## monoclinic Ir2Si2O7 in C2/m
r2SCAN results
magnetic moment: 0.00 μB/formula unit

## triclinic Tc3Mn4Ga2 intermetallic in P-1
r2SCAN results
total spin moment: 0.00 μB per formula unit

## Na2Pd2NpS4 in C2/m
r2SCAN results
magnetic moment per formula unit: 0.00 μB

## Ir15In3Sn4B8 in P-62m
r2SCAN results
total magnetic moment per formula unit: 0.00 μB

## orthorhombic Th2Pd3Ge4 (thorium palladium germanide) in Cmcm
r2SCAN results
magnetic moment: 0.00 μB per formula unit

## hexagonal MnPt3 intermetallic in P63/mmc
GAM results
total spin moment: 4.34 μB per formula unit

## tetragonal SrGdF5 (strontium gadolinium fluoride) in P4/mmm
r2SCAN results
remark: another spin order may be lower
total magnetic moment: 7.0 μB/formula unit

## cubic MgCoIrSn intermetallic in F-43m
r2SCAN results
remark: other calculations of this phase find no net moment
M_tot per f.u.: 1.12 μB